{"compound": "Zn₃MnS₄", "space_group": "I4̄2m", "system": "temperature: 300", "method": "Boltzmann equation in r2SCAN+rVV10", "remark": "without scattering by spins", "isotropically averaged lattice contribution to the thermal conductivity at 300 K (vdW-corrected r2SCAN) [W/(m K)]": 24.99, "lattice thermal conductivity along the least conductive direction at 300 K (BTE, r2SCAN) [W/(m K)]": 24.38, "highest-to-lowest directional ratio of lattice thermal conductivity κl at 300 K obtained by solving the BTE with r2SCAN force constants": 1.04}